NbMoAl [Imma]
functional: r²SCAN
ΔEf: -0.20 eV atom⁻¹

cubic TcAl₁₂ [Im-3]
functional: r²SCAN
ΔEf: -0.17 eV atom⁻¹

triclinic AlSeCl₇ [P1]
functional: SG4
remark: doubtful: it includes the strain energy of another functional's geometry
ΔEf: -0.84 eV atom⁻¹

Zr10GeBi6 [P-31m]
functional: r²SCAN
ΔEf: -0.55 eV atom⁻¹